First-principles data

Crystal & Symmetry & Case & Method & Adsorption energy of intact H$_2$O from a machine-learned potential, with geometries optimized by the same potential [eV] \\
\hline
Bi$_{25}$In$_{27}$O & P1 & (001) facet & PET-MAD & -0.43 \\